formula	symmetry	method	result
zirconium rhodium silicide ZrRhSi	No. 11	r2SCAN meta-GGA	nearest-neighbour Rh–Si distance 2.42 Å; nearest-neighbour Zr–Si distance 2.75 Å
americium vanadium oxide Am$_2$VO$_4$	No. 139	r²SCAN+U	nearest-neighbour V–O distance 1.93 Å; nearest-neighbour Am–O distance 2.29 Å
sarabauite CaSb$_{10}$O$_{10}$S$_6$	-	r2SCAN meta-GGA	nearest-neighbour Sb–O distance 1.97 Å; nearest-neighbour Ca–O distance 2.42 Å; nearest-neighbour Sb–S distance 2.43 Å
Ta-V-Pd compound Ta$_2$VPd$_9$	No. 123	r2SCAN meta-GGA	nearest-neighbour Ta–Pd distance 2.69 Å; nearest-neighbour Pd–Pd distance 2.75 Å; nearest-neighbour V–Pd distance 2.78 Å